At the DFT-PBEsol level, BeIn2SnAs2P2 (C2) (at 1 GPa) shows a lowest optical phonon at the zone centre (negative if imaginary) of 66.45 cm⁻¹. At the DFT-r2SCAN level, Pb2SnSSe2 (Imm2) shows a lowest optical phonon at the zone centre (negative if imaginary) of -44.65 cm⁻¹. At the DFT-PBEsol level, wurtzite BeS shows a lowest optical phonon at the zone centre (negative if imaginary) of 156.9 cm⁻¹, a mean lattice thermal conductivity at 300 K of 149.0 W/(m K), a lattice thermal conductivity across the c axis at 300 K of 153.0 W/(m K), a lattice thermal conductivity along the c axis at 300 K of 141.0 W/(m K) and a mean lattice thermal conductivity at 300 K with a single isotope of each element of 161.8 W/(m K). At the DFT-r2SCAN level, rhombohedral HgZrF₆ (R3̄, no. 148) (remark: doubtful: it relaxed to a cell whose proportions differ from the given one's by over 8%) shows a lowest optical phonon at the zone centre (negative if imaginary) of 76.65 cm⁻¹, a mean electronic relative permittivity of 2.432, a long-wavelength refractive index (mean over directions) of 1.559 and a birefringence (extraordinary less ordinary index) of 0.043. At the DFT-r2SCAN level, tetragonal Rb₂CdCl₂Br₂ (I4/mmm, no. 139) shows a lowest optical phonon at the zone centre (negative if imaginary) of 44.00 cm⁻¹, a mean electronic relative permittivity of 2.832, a long-wavelength refractive index (mean over directions) of 1.683 and a birefringence (extraordinary less ordinary index) of 0.010. According to DFT-PBEsol, cubic Ba₂TiSnO₆ (Fm3̄m, no. 225) has a lowest optical phonon at the zone centre (negative if imaginary) of 120.2 cm⁻¹. At the DFT-r2SCAN level, rhombohedral Ga₂Al₃N₃P₂ (R3m, no. 160) (at 7.5 GPa) shows a lowest optical phonon at the zone centre (negative if imaginary) of 66.13 cm⁻¹. At the SevenNet-l3i5 (machine-learned potential) level, monoclinic Au₂Pd₂In (C2/m, no. 12) shows a lowest optical phonon at the zone centre (negative if imaginary) of 68.85 cm⁻¹.